When cubic TaN(100) on a Tl<sub>2</sub>BeF<sub>4</sub>(001) substrate is calculated with r2SCAN+rVV10 (remark: this method failed a lab check: work of separation), the W<sub>sep</sub> is 0.81 J/m^2.
When NbRuSb(100) on a SrS(100) substrate is calculated with r2SCAN+rVV10, the W<sub>sep</sub> is 1.36 J/m^2, the shortest nearest-neighbour distance across the interface is 2.62 Å and the interface dipole is 1.90 eV.
We ran r2SCAN+rVV10 on Sn(100) on Co2Si-structured Ni<sub>2</sub>Si(101) and found that its W<sub>sep</sub> is 2.04 J/m^2, its adhesion work (no more than twice the surface energy of the metal) is 1.19 J/m^2, its contact angle θ is 0 deg and its interfacial separation is 1.93 Å.
We ran r2SCAN+rVV10 on WN(0001) on a Zr<sub>5</sub>Te<sub>4</sub>(110) substrate and found that its W<sub>sep</sub> is 2.61 J/m^2, its shortest nearest-neighbour distance across the interface is 2.08 Å and its work function difference (film minus the substrate) is 3.47 eV.
When YZn(100) on a CaO<sub>2</sub>H<sub>2</sub>(0001) substrate, fit 2 is calculated with r2SCAN+rVV10 (remark: this method failed a lab check: work of separation), the W<sub>sep</sub> is 0.805 J/m^2.
We ran r2SCAN+rVV10 on Ca<sub>4</sub>Al<sub>6</sub>O<sub>13</sub>(100) on a SrTiO<sub>3</sub>(100) substrate and found that its W<sub>sep</sub> is 1.49 J/m^2, its shortest nearest-neighbour distance across the interface is 1.79 Å and its interface dipole is -1.06 eV.
We ran r2SCAN+rVV10 on AlGaAs<sub>2</sub>(100) [zincblende (110)] on a Cu<sub>2</sub>GeSe<sub>3</sub>(010) substrate and found that its W<sub>sep</sub> is 1.62 J/m^2, its shortest nearest-neighbour distance across the interface is 2.34 Å and its interface dipole is -0.374 eV.
We ran r2SCAN+rVV10 on BaMoO<sub>3</sub>(110) on a CuBSe<sub>2</sub>(101) substrate (remark: this method failed a lab check: work of separation) and found that its W<sub>sep</sub> is 1.07 J/m^2.
When NbAs(103) on an YScO<sub>3</sub>(100) substrate is calculated with r2SCAN+rVV10 (remark: this method failed a lab check: work of separation), the W<sub>sep</sub> is 1.07 J/m^2.
We ran r2SCAN+rVV10 on Na(100) on an AcOCl(001) substrate (remark: this method failed a lab check: work of separation) and found that its W<sub>sep</sub> is 0.25 J/m^2.
When P2/c MgWO4(010) on I-42d CuInS2(101) is calculated with r2SCAN+rVV10, the W<sub>sep</sub> is 0.436 J/m^2, the shortest nearest-neighbour distance across the interface is 2.05 Å and the interface dipole is -0.392 eV.
We ran r2SCAN+rVV10 on Rh(110) on a ZnSiN<sub>2</sub>(010) substrate (remark: this method failed a lab check: work of separation) and found that its W<sub>sep</sub> is 2.57 J/m^2.
When Pb(111) on PbWO4(001) (scheelite structure) is calculated with r2SCAN+rVV10 (remark: this method failed a lab check: a work of adhesion's change between two substrates), the W<sub>sep</sub> is 0.38 J/m^2, the adhesion work (no more than twice the surface energy of the metal) is 0.38 J/m^2 and the contact angle θ is 101 deg.
We ran r2SCAN+rVV10 on cubic CdSe(111)A on a MoSe<sub>2</sub>(0001) substrate and found that its W<sub>sep</sub> is 0.33 J/m^2, its shortest nearest-neighbour distance across the interface is 3.27 Å and its interface dipole is 0.22 eV.
When Ni<sub>3</sub>Se<sub>2</sub>(10-11) on a VFeSb(110) substrate is calculated with r2SCAN+rVV10 (remark: this method failed a lab check: work of separation), the W<sub>sep</sub> is 1.79 J/m^2.
We ran r2SCAN+rVV10 on ZrCoBi(110) on a NaHF<sub>2</sub>(11-20) substrate and found that its W<sub>sep</sub> is 0.69 J/m^2, its shortest nearest-neighbour distance across the interface is 2.07 Å and its interface dipole is 1.45 eV.